crystal, space group, system, functional, result
InTa(PO4)2(SO4), Cc, "Sn on In's site, in the growth that favours it most", r2SCAN with HSE06 band edges, defect formation energy with EF halfway between the VBM and CBM -0.45 eV
β-CuB4O7, -, -, DFT (r2SCAN), constant-volume specific heat capacity at 298 K 0.676 J/g·K